Within HSE06, rhodium at the aluminum position in amorphous Zr2Al2O7 (average over sites) (remark: this method missed its lab check; a learned potential made the glass) is found to have a vertical charge transition level above the VBM, charge +1 to 0 of 2.59 eV, a vertical charge transition level below the CBM, charge +1 to 0 of 2.69 eV, a vertical charge transition level above the VBM, charge 0 to +1 of 0.53 eV, a vertical charge transition level below the CBM, charge 0 to +1 of 4.75 eV, a vertical charge transition level above the VBM, charge 0 to -1 of 4.37 eV and a vertical charge transition level below the CBM, charge 0 to -1 of 0.90 eV. Within r2SCAN+rVV10, TlZnInI4 (space group P21/m) is found to have a cell volume per atom of 38.2 A^3/atom. In the lab, Re (P63/mmc) shows a bulk modulus of 364.97 GPa (fourth-order Birch equation fit, zero pressure, shock-wave P-V fit). Within RPBE, hexagonal close-packed rhenium is found to have a bulk modulus of 356 GPa. Fe2CoRh (space group Fm-3m) was studied in r2SCAN, where its enthalpy of formation equals -0.19 eV atom⁻¹. Within r2SCAN, Mg2GaTaN4 (space group Pmn2_1, #31) (T = 600 K) is found to have a third-order anharmonic force in classically sampled thermal configurations as a percent of the harmonic force of 20, a four-phonon percentage of the total scattering rate of heat-carrying phonons of 5 and a percent of lattice heat conduction due to interband phonon tunneling of 1. N-type carriers in Hf2FePdSb2 (space group I-42d, #122) was studied in HSE06 + spin-orbit coupling, where its Seebeck coefficient α for a doping density of 1e+18/cm³ at 300 K equals -524 μV K⁻¹, its Seebeck coefficient α for a doping density of 1e+19/cm³ at 300 K equals -328 μV K⁻¹, its Seebeck coefficient α for a doping density of 1e+20/cm³ at 300 K equals -149 μV K⁻¹ and its Seebeck coefficient α for a doping density of 1e+21/cm³ at 300 K equals -54 μV K⁻¹. Within HSE06, the (10-11) surface plane of CoCu (space group R-3m, #166) (slab thickness = 6.4 Å) (remark: doubtful: it includes the strain energy of another functional's geometry) is found to have a surface energy of 1.66 J/m^2. CeRuSi3 (space group I4mm, #107) was studied in r2SCAN, where its calculated density equals 6.18 g/cc. Within PET-OMat-S (machine-learned potential), Co2Fe4Ni3 (space group C2/m, #12) is found to have a cell volume per atom of 11.2 A^3/atom. zinc-blende aluminium arsenide was studied in r2SCAN, where its electron polaron coupling constant α equals 0.232, its Eb (electron polaron) equals 11 meV, its electron-polaron mass m_pol equals 0.33 m_0, its dimensionless Fröhlich hole–phonon coupling constant equals 0.307, its polaron binding energy for holes equals 15 meV and its effective mass of the hole polaron equals 0.59 m_0. Within r2SCAN, CaAg3Al (space group P63/mmc) is found to have an Ag–Al nearest-neighbor distance of 2.62 Å and a Ca–Ag nearest-neighbor distance of 3.19 Å. Within r2SCAN+rVV10, a film of cubic silicon (100) on cubic carbon (100), fit 3 is found to have a shortest film–substrate distance of 1.90 Å. Within SOGGA, Lu2BiO2 (space group I4/mmm) is found to have a cell volume per atom of 18.5 A^3/atom. CaRuPdSi2 (space group I-4m2) was studied in r2SCAN, where its g(EF) equals 0.30 per eV per atom. Co2CrGaO6 (space group R3) (-1.6% biaxial strain in the (0001) plane) was studied in MACE-MPA-0 (machine-learned potential), where its energy relative to the unstrained structure equals 4.860 meV/atom and its average of the two in-plane principal stresses (tension taken as positive) equals -5.147 GPa. Within HSE06, BaIrNiCu (space group R3m, #160) (+1.6% isotropic strain within the (0001) plane) is found to have a cell volume per atom of 21.5 A^3/atom. a cubic palladium (111)/tetragonal AlInAs2 (100) [zincblende (110)] stack, fit 4 was studied in r2SCAN+rVV10 with HSE06 band edges (remark: this method failed a lab check: a barrier's change between two metals on one substrate), where its Schottky barrier Φn equals 0.588 eV and its Schottky barrier Φp equals 0.810 eV. Within HSE06 + spin-orbit coupling, n-type carriers in delta-strontium metasilicate is found to have a Seebeck coefficient α for a doping density of 1e+18/cm³ at 600 K of -488 μV K⁻¹, a Seebeck coefficient α for a doping density of 1e+19/cm³ at 600 K of -293 μV K⁻¹ and a Seebeck coefficient α for a doping density of 1e+20/cm³ at 600 K of -120 μV K⁻¹. Within r2SCAN, Nb3FeB7 (space group Cmcm, #63) is found to have an elastic modulus c11 of 575 GPa, an elastic modulus c12 of 141 GPa, an elastic modulus c13 of 152 GPa, an elastic modulus c22 of 585 GPa, an elastic modulus c23 of 160 GPa and an elastic modulus c33 of 577 GPa. YTaO4 (space group P21/c) was studied in r2SCAN, where its Y 4d orbital occupancy per atom equals 1.1, its VBM-referenced center of mass of the occupied Y 4d partial DOS equals -2.70 eV, its Ta 5d orbital occupancy per atom equals 2.3, its VBM-referenced center of mass of the occupied Ta 5d partial DOS equals -3.61 eV, its O 2p orbital occupancy per atom equals 4.9 and its VBM-referenced center of mass of the occupied O 2p partial DOS equals -2.15 eV. Within r2SCAN, V2GeN (space group P6_3/mmc, #194) is found to have a g(EF) of 0.42 per eV per atom. Dy2Cu12Ga5 (space group R-3m, #166) was studied in r2SCAN, where its real permittivity ε′ at 633 nm equals -11 and its optical dielectric constant (imaginary part, 633 nm) equals 13. CrFeRuAl (space group Imm2, #44) was studied in r2SCAN + spin-orbit coupling, where its orbital magnetic moment of iron with spins along the b axis equals 0.056 Bohr magnetons and its orbital moment μL of Fe for spins parallel to the a axis equals 0.057 Bohr magnetons. Ta4Mn3Fe (space group Pmmm, #47) was studied in r2SCAN, where its R at λ = 450 nm equals 59 %, its R at λ = 550 nm equals 58 %, its R at λ = 633 nm equals 57 % and its R at λ = 650 nm equals 57 %. The (210) surface plane of zinc orthosilicate-III (terminated by O over Zn and O, from the bulk band edges) was studied in r2SCAN, where its E_vac − E_CBM equals 4.31 eV. CuMg2WO6 (space group P21/c) was studied in r2SCAN+U, where its Cu 3d orbital occupancy per atom equals 9.2, its VBM-referenced center of mass of the occupied Cu 3d partial DOS equals -3.30 eV, its W 5d orbital occupancy per atom equals 2.9, its VBM-referenced center of mass of the occupied W 5d partial DOS equals -4.53 eV, its O 2p orbital occupancy per atom equals 5.1 and its VBM-referenced center of mass of the occupied O 2p partial DOS equals -2.60 eV. Within r2SCAN, Pd8CuSb2 (space group Immm, #71) is found to have a Pd–Cu nearest-neighbor distance of 2.65 Å and a Pd–Sb nearest-neighbor distance of 2.65 Å. C2H6O2S (space group Cmcm, #63) was studied in r2SCAN+rVV10, where its S 3p orbital occupancy per atom equals 1.6 and its VBM-referenced center of mass of the occupied S 3p partial DOS equals -5.38 eV. BiCoO(AsO4) (space group P-1, #2) was studied in r2SCAN+U, where its shear modulus μ equals 32 GPa and its elastic modulus (E) equals 83 GPa. BaW32Al4Ge4B32 (space group Cmmm, #65) was studied in r2SCAN, where its net spin moment equals 0.00 μB per atom. ScPd2Zn9 (space group R-3m) was studied in r2SCAN, where its enthalpy of formation equals -0.29 eV atom⁻¹. TaRhGa2 (space group P4/mmm) was studied in r2SCAN, where its tantalum 5d density of states at the Fermi energy per eV per tantalum atom equals 0.51, its rhodium 4d density of states at the Fermi energy per eV per rhodium atom equals 0.41, its gallium 4s density of states at the Fermi energy per eV per gallium atom equals 0.025 and its gallium 4p density of states at the Fermi energy per eV per gallium atom equals 0.13.